{"formula": "titanium zinc nitride Ti3ZnN", "sg": "Cmcm", "xc": "r²SCAN", "total spin moment [μB per formula unit]": 0.00}
{"formula": "Mn2Co intermetallic", "sg": "Cmcm", "xc": "r²SCAN", "total spin moment [μB per formula unit]": 0.00}